{"compound": "La2AuCu", "space_group": "Pmc21", "method": "r2SCAN+D3(BJ)", "volume of the unit cell (8 atoms) [Å³]": 206.3}
{"compound": "RbSi2O3(AsO4)", "space_group": "P42/m", "method": "r2SCAN+rVV10", "volume of the unit cell (44 atoms) [Å³]": 735.2}
{"compound": "Ge", "space_group": "Ia-3", "method": "GFN1-xTB (tight binding)", "volume of the unit cell (16 atoms) [Å³]": 361.1}
{"compound": "LiSiB", "space_group": "P63mc", "method": "r²SCAN", "volume of the unit cell (6 atoms) [Å³]": 62.04}
{"compound": "L12 MnPt3", "method": "PBEsol", "volume of the unit cell (Z = 1) [Å³]": 58.09, "volume per atom [Å³]": 14.52}
{"compound": "Ba2ZrTiO6", "space_group": "Fm-3m", "method": "PBE", "volume of the unit cell [Å³]": 559.8, "number of atoms in the cell": 40}
{"compound": "Fe8CuGa", "space_group": "P4/mmm", "method": "r²SCAN", "volume of the unit cell [Å³]": 239.2, "number of atoms in the cell": 20}
{"compound": "LiAgI2", "space_group": "P3m1", "method": "r²SCAN", "volume of the unit cell [Å³]": 137.4, "number of formula units Z": 1, "volume per atom [Å³]": 34.34}